{"formula": "8H hexagonal perovskite Ta3Ba4LiO12", "xc": "PBE+D3", "unit cell volume (40 atoms) [Å³]": 556.8}
{"formula": "CrCs2ClBr5", "sg": "I4mm, No. 107", "xc": "vdW-DF-cx", "unit cell volume [Å³]": 559.0, "number of atoms in the cell": 18}
{"formula": "SrAgAs", "sg": "P-6m2", "xc": "DFT-PBEsol", "unit cell volume (3 atoms) [Å³]": 73.53}
{"formula": "silver nickel fluoride Ag2NiF6", "sg": "P2_1/c, No. 14", "xc": "DFT-r2SCAN", "unit cell volume (Z = 2) [Å³]": 240.7}
{"formula": "Au3In20CrSe32", "sg": "Fmm2", "xc": "r²SCAN+rVV10", "unit cell volume [Å³]": 6306, "number of atoms in the cell": 224}
{"formula": "neodymium iridium antimonide NdIrSb", "sg": "I4_1md, No. 109", "xc": "PET-OMat-S (machine-learned potential)", "unit cell volume (Z = 4) [Å³]": 296.5, "volume per atom [Å³]": 24.71}
{"formula": "barium lead tin oxide BaPbSn2O6", "sg": "Imm2, No. 44", "xc": "DFT-PBEsol", "unit cell volume [Å³]": 277.4, "number of atoms in the cell": 20, "volume per atom [Å³]": 13.87}
{"formula": "Ni-Al compound NiAl12", "sg": "Im-3, No. 204", "xc": "r²SCAN+rVV10", "unit cell volume [Å³]": 410.9, "number of atoms in the cell": 26}
{"formula": "Ga2PN", "sg": "R3m, No. 160", "xc": "DFT-PBEsol", "unit cell volume (hexagonal axes, Z = 3) [Å³]": 190.0}
{"formula": "iron aluminum silicide Fe2Al2Si3", "sg": "P-1, No. 2", "xc": "DFT-r2SCAN", "unit cell volume [Å³]": 199.9, "number of formula units Z": 2}
{"formula": "Sc5AgSe8", "sg": "F-43m", "xc": "rev-vdW-DF2", "unit cell volume [Å³]": 1423, "number of formula units Z": 4}
{"formula": "Ac2Si2O7", "sg": "P2_1/c, No. 14", "xc": "DFT-r2SCAN", "unit cell volume [Å³]": 618.2, "number of atoms in the cell": 44}